Calculated properties

According to DFT-r2SCAN, hafnium-site zirconium complexed with an oxygen self-interstitial in o-HfO2 in No. 29 has a binding energy (positive if they attract) (Zr_Hf(0) + O_i(0) → Zr_Hf–O_i(0)) of 0.02 eV and a binding energy (positive if they attract) (Zr_Hf(0) + O_i(-2) → Zr_Hf–O_i(-2)) of 0.06 eV.